First-principles data

At the r²SCAN level, Rb2K3OsO6 (C2/m) shows an oxygen 2p occupation number per atom of 5.0 and an occupied O 2p band centre relative to the VBM of -3.23 eV.
At the r²SCAN level, Mg2Ni4AsP3 (Amm2) (+5.4% shear deformation between [100] and [001]) shows a lowest zone-center optical phonon frequency (negative if imaginary) of 81.20 1/cm.
At the r2SCAN+rVV10 level, a random alloy of Sn0.879Zr0.121Se2 (P-3m1) shows a mixing energy per atom (ΔE_mix) of 22.2 meV/atom, a regular solution parameter Ω of 0.624 eV per shared site, a crystallographic density D_x of 5.73 g cm⁻³ and a V/V_Vegard − 1 of 0.6 %.
According to HSE06@PBE, KHgTe (C2/m) has a calculated bandgap energy of 0.91 eV.
At the r2SCAN+rVV10 level, P21 HfZrO4(001) [ferroelectric hafnia (100)] on I-43d Sc4C3(100) shows a d_min (film–substrate) of 2.02 angstrom.
At the r2SCAN+U level, KPu2F6 (I4/mmm) shows a net magnetic moment μ of 1.22 μB per atom.
According to HSE06, Ga-vacancy-assisted migration of Ga-site Zn in wurtzite GaN (4- charge state) (remark: The guest and the vacancy have formal charges of one sign, so they may repel, and be kept together only by the definition) has an energy barrier for migration within the (0 0 1) plane of 2.29 eV and a highest saddle-point energy for solute jumps of 1.83 eV.
At the r²SCAN level, NbV2Mn3 (P4/mmm) (remark: may be wrong, to judge by measurements) shows a Néel temperature of 2480 K, a width of the magnon spectrum of 935 meV, a maximum spin wave speed c_max of 110 km/s and a lowest spin-wave speed c_min of 86 km/s.
According to r2SCAN+rVV10 and r2SCAN, Ba2SrAl2As4 (C2/m) has a vibrational frequency with the highest IR intensity of 245 1/cm, a maximum IR mode intensity of 722 km/mol, a total infrared intensity of 2960 km/mol and a highest LO frequency of the IR-active modes of 376 1/cm.
According to BEEF-vdW, perovskite BaSnO3 has a formation energy of -2.22 eV/atom.
At the HISS level, a (100) film of Ta4WC5 (about 14 Å thick ({211} on the underlying cubic axes), with Nb for the outermost Ta) shows a workfunction of 3.92 eV.
At the r2SCAN+SOC level, Ni2Rh3Pt3 (Pmmm) shows a spin magnetisation of 0.42 T.